Computed values

1. OsSbTe (P21/c): r²SCAN shifted to the HSE06 gap computed onset above band gap 0.33 eV, onset of direct absorption at 10 per μm 1.96 eV, direct absorption at 589 nm 14 per μm, efficiency of an ideal solar cell 0.5 μm thick by direct absorption 21.1 %
2. KTlS₃ (Cmc2₁, #36): r²SCAN+rVV10 shifted to the HSE06 gap computed onset above band gap 0.08 eV, onset of direct absorption at 10 per μm 2.82 eV, direct absorption at 589 nm 3.4 per μm, efficiency of an ideal solar cell 0.5 μm thick by direct absorption 26.4 %